| formula | space group | system | functional | remark | result |
|---|---|---|---|---|---|
| Li2YAsO4 | P2/m, no. 10 | - | PBEsol | - | atomic volume 11.2 Å³ per atom |
| CaMgGe | Pnma, no. 62 | substitutional La impurity at the Ca site | r2SCAN with HSE06 band edges | further charges may be stable | (+/0) level relative to the valence band maximum 0.28 eV; (+/0) level's depth below the conduction band minimum 0.01 eV |